First-principles data

According to r2SCAN with HSE06 band edges, a W-for-Ta substitution in CsBa2Ta3O10 (space group P4/mmm) (2h position, fractional coordinates 0.5, 0.5, 0.21) (remark: further charges may be stable) has a transition level above valence band (+1/0) of 2.93 eV.
According to r²SCAN, YPdZnGe2 (space group I-4m2) has a volume of 18 Å³ per atom.
According to r²SCAN, YbZnSn (space group P63mc) has an elastic constant (C11) of 121 GPa, an elastic constant (C12) of 45.8 GPa, an elastic constant (C13) of 32.1 GPa, an elastic constant (C33) of 81.9 GPa and an elastic constant (C44) of 55.5 GPa.
According to r2SCAN with HSE06 band edges, La on Ba's site in Ba2PtZrO6 (space group Fm-3m) (remark: further charges may be stable) has a unpaired electrons (charge +1) of 0.00 and a unpaired electrons (charge 0) of 1.